Computed values

compound	space group	method	remark	result
tetragonal NdPd3H4	P-42_1m, #113	HSE06+D3	4f moments left out	total magnetic moment 0.00 μB per formula unit
HfV3S3Se5	Pm	r2SCAN	another spin order may be lower	net magnetic moment 3.24 μB/formula unit
rutile CrO2	P42/mnm	vdW-DF3-opt2	-	total magnetic moment 2.00 μB per formula unit
monoclinic Al4SiO8	C2/m, #12	r2SCAN	-	total magnetic moment 0.00 μB per formula unit
rhombohedral RbNpSe2	R-3m, #166	r2SCAN+rVV10	-	magnetic moment per formula unit 4.0 μB
LiCaF3	Pm-3m	r2SCAN	-	magnetic moment per formula unit 0.00 μB
cubic VCo2Pb	Fm-3m, #225	r2SCAN	another spin order may be lower	total spin moment per formula unit 3.00 μB
spinel cobalt rhodium oxide	-	PBE	other calculations of this phase find no net moment	magnetic moment per formula unit 3.00 μB
tetragonal Sr2CaMgSn2	P-4m2, #115	r2SCAN	-	magnetic moment 0.00 μB/formula unit
orthorhombic FeCo4Cu3	Pmmm, #47	r2SCAN-L	another spin order may be lower	net moment 9.49 μB/formula unit
VRuP	P-62m	r2SCAN	-	magnetic moment 0.00 μB/formula unit
orthorhombic La2FeO4	Fmmm, #69	PBEsol	doubtful: it relaxed to a cell whose proportions differ from the given one's by over 8%; another spin order may be lower	magnetic moment 2.74 μB/formula unit